Calculated properties

At the DFT-r2SCAN level, LaCo2Zn2 [C2/m, #12] shows an energy above hull of 157 meV/atom, a cohesive energy of 3.35 eV/atom, a states at Fermi level of 0.51 per eV per atom, an unenhanced Sommerfeld coefficient of 6.00 mJ/(mol K²) and a density of 7.00 g/cm³.
According to DFT-r2SCAN, YIr2Si [I41/amd] has an energy above hull of 0.0 meV/atom, a cohesive energy of 6.87 eV/atom, a states at Fermi level of 0.33 per eV per atom, an unenhanced Sommerfeld coefficient of 3.12 mJ/(mol K²), a density of 11.69 g/cm³ and a formation energy with spin-orbit coupling of -1.096 eV/atom.
At the DFT-r2SCAN level, YPt7Sb2P2 [I4/mmm] shows an energy above hull of 8 meV/atom, a cohesive energy of 5.38 eV/atom, a states at Fermi level of 0.31 per eV per atom, an unenhanced Sommerfeld coefficient of 8.8 mJ/(mol K²), a density of 12.8 g/cm³ and a formation energy with spin-orbit coupling of -0.704 eV/atom.
At the DFT-r2SCAN level, Fr2NaAu2 [C2/c, #15] shows an energy above hull of 35 meV/atom, a states at Fermi level of 0.38 per eV per atom, an unenhanced Sommerfeld coefficient of 4.45 mJ/(mol K²), a density of 7.25 g/cm³ and a formation energy with spin-orbit coupling of -0.228 eV/atom.
According to DFT-r2SCAN, ThCoAs [P-3m1, #164] has an energy above hull of 156 meV/atom, a cohesive energy of 5.42 eV/atom, a states at Fermi level of 0.62 per eV per atom, an unenhanced Sommerfeld coefficient of 4.35 mJ/(mol K²), a density of 10.44 g/cm³ and a formation energy with spin-orbit coupling of -0.918 eV/atom.
At the DFT-r2SCAN level, Hf3Zr3ZnSb2 [P-62m, #189] shows an energy above hull of 0.0 meV/atom, a cohesive energy of 5.34 eV/atom, a states at Fermi level of 0.44 per eV per atom, an unenhanced Sommerfeld coefficient of 9.27 mJ/(mol K²), a density of 9.62 g/cm³ and a formation energy with spin-orbit coupling of -0.591 eV/atom.
According to DFT-r2SCAN, KH2C10O8S4 [P-1, #2] has an energy above hull of 212 meV/atom, a cohesive energy of 5.26 eV/atom, a states at Fermi level of 0.10 per eV per atom, an unenhanced Sommerfeld coefficient of 5.8 mJ/(mol K²) and a density of 2.01 g/cm³.
According to DFT-r2SCAN, MgHf2Zr2 [C2/c, #15] has an energy above hull of 83 meV/atom, a cohesive energy of 5.10 eV/atom, a states at Fermi level of 0.97 per eV per atom, an unenhanced Sommerfeld coefficient of 11.40 mJ/(mol K²), a density of 8.31 g/cm³ and a formation energy with spin-orbit coupling of 0.061 eV/atom.
According to DFT-r2SCAN, NbV2Si6 [C222, #21] has an energy above hull of 28 meV/atom, a cohesive energy of 5.32 eV/atom, a states at Fermi level of 0.50 per eV per atom, an unenhanced Sommerfeld coefficient of 10.53 mJ/(mol K²) and a density of 5.06 g/cm³.
According to DFT-r2SCAN, YPdSi2 [Cmcm] has an energy above hull of 41 meV/atom, a cohesive energy of 5.24 eV/atom, a states at Fermi level of 0.31 per eV per atom, an unenhanced Sommerfeld coefficient of 2.96 mJ/(mol K²) and a density of 5.83 g/cm³.
At the DFT-r2SCAN level, LaNi9Zn2 [P4/mbm] shows an energy above hull of 25 meV/atom, a cohesive energy of 4.24 eV/atom, a states at Fermi level of 0.85 per eV per atom, an unenhanced Sommerfeld coefficient of 24.0 mJ/(mol K²) and a density of 8.60 g/cm³.
At the DFT-r2SCAN level, Mg4Ga5Sn [P4/mmm, #123] shows an energy above hull of 132 meV/atom, a cohesive energy of 2.47 eV/atom, a states at Fermi level of 0.36 per eV per atom, an unenhanced Sommerfeld coefficient of 8.4 mJ/(mol K²), a density of 4.82 g/cm³ and a formation energy with spin-orbit coupling of -0.041 eV/atom.
At the r²SCAN+U level, Sr3Ca5Mn7FeO24 [Cm, #8] shows an energy above hull of 40 meV/atom, a states at Fermi level of 0.04 per eV per atom, an unenhanced Sommerfeld coefficient of 3.6 mJ/(mol K²) and a density of 5.02 g/cm³.
At the DFT-r2SCAN level, MgHf4Zn5 [P4/mmm] shows an energy above hull of 48 meV/atom, a cohesive energy of 3.64 eV/atom, a states at Fermi level of 0.35 per eV per atom, an unenhanced Sommerfeld coefficient of 8.2 mJ/(mol K²), a density of 10.06 g/cm³ and a formation energy with spin-orbit coupling of -0.187 eV/atom.
At the DFT-r2SCAN level, Ba2In2Ge [C2/m, #12] shows an energy above hull of 80 meV/atom, a cohesive energy of 3.15 eV/atom, a states at Fermi level of 0.42 per eV per atom, an unenhanced Sommerfeld coefficient of 4.95 mJ/(mol K²) and a density of 5.42 g/cm³.
According to DFT-r2SCAN, FeNiZn [I4mm, #107] has an energy above hull of 89 meV/atom, a cohesive energy of 3.68 eV/atom, a states at Fermi level of 0.52 per eV per atom, an unenhanced Sommerfeld coefficient of 3.66 mJ/(mol K²) and a density of 8.44 g/cm³.